Simulation summary

When BaPdBi2 (Cmcm, No. 63) is calculated with r2SCAN+rVV10, the magnitude of the Pd quadrupole coupling constant is 29.5 MHz and the frequency of the uppermost Pd NQR line is 8.83 MHz.
We ran r2SCAN+rVV10 on CaZrSb (P4/nmm) and found that its magnitude of the Zr quadrupole coupling constant is 13.1 MHz, its frequency of the uppermost Zr NQR line is 3.92 MHz, its EFG Vzz (Sb) is 0.79 ×10²¹ V/m², its Sb quadrupolar asymmetry parameter ηQ is 0.00, its magnitude of the Sb quadrupole coupling constant is 10.4 MHz and its frequency of the uppermost Sb NQR line is 3.13 MHz.
We ran r2SCAN+rVV10 on lithium hydroxide (P4/nmm, No. 129) and found that its magnitude of the O quadrupole coupling constant is 8.47 MHz, its frequency of the uppermost O NQR line is 2.54 MHz, its EFG Vzz (H) is 4.68 ×10²¹ V/m², its H quadrupolar asymmetry parameter ηQ is 0.00, its magnitude of the H quadrupole coupling constant is 0.324 MHz and its frequency of the uppermost H NQR line is 0.243 MHz.
When Zr2MoPt (P4/mmm, No. 123) is calculated with DFT-r2SCAN, the magnitude of the Mo quadrupole coupling constant is 3.91 MHz and the frequency of the uppermost Mo NQR line is 1.17 MHz.
When RbCaTaS4 (P21/m) is calculated with r2SCAN+rVV10, the magnitude of the Ca quadrupole coupling constant is 1.94 MHz, the frequency of the uppermost Ca NQR line is 0.408 MHz, the EFG Vzz (Ta) is -11.0 ×10²¹ V/m², the Ta quadrupolar asymmetry parameter ηQ is 0.75, the magnitude of the Ta quadrupole coupling constant is 845 MHz and the frequency of the uppermost Ta NQR line is 170 MHz.
We ran DFT-r2SCAN on Sc4CuAl (Cm, No. 8) and found that its magnitude of the Al quadrupole coupling constant is 9.50 MHz and its frequency of the uppermost Al NQR line is 2.63 MHz.
We ran DFT-r2SCAN on LaIr2PdAl4 (R-3m, No. 166) and found that its magnitude of the Pd quadrupole coupling constant is 15.0 MHz and its frequency of the uppermost Pd NQR line is 4.51 MHz.
We ran DFT-r2SCAN on LaZnGa3 (I4mm, No. 107) and found that its magnitude of the Zn quadrupole coupling constant is 1.09 MHz and its frequency of the uppermost Zn NQR line is 0.327 MHz.
When KAsTeO6 (P312, No. 149) is calculated with DFT-r2SCAN, the magnitude of the O quadrupole coupling constant is 7.28 MHz and the frequency of the uppermost O NQR line is 1.94 MHz.
We ran DFT-r2SCAN on SrCaF4 (P4/mmm, No. 123) and found that its magnitude of the Ca quadrupole coupling constant is 0.719 MHz, its frequency of the uppermost Ca NQR line is 0.154 MHz, its EFG Vzz (F) is 1.10 ×10²¹ V/m² and its F quadrupolar asymmetry parameter ηQ is 0.99.
We ran r2SCAN+rVV10 on CsKCuAs (P21/m, No. 11) and found that its magnitude of the K quadrupole coupling constant is 0.693 MHz, its frequency of the uppermost K NQR line is 0.386 MHz, its EFG Vzz (Cu) is -9.81 ×10²¹ V/m², its Cu quadrupolar asymmetry parameter ηQ is 0.04, its magnitude of the Cu quadrupole coupling constant is 52.2 MHz and its frequency of the uppermost Cu NQR line is 26.1 MHz.
We ran r2SCAN+rVV10 on PbCdGe2Cl8 (P-1, No. 2) and found that its magnitude of the Ge quadrupole coupling constant is 35.7 MHz and its frequency of the uppermost Ge NQR line is 5.55 MHz.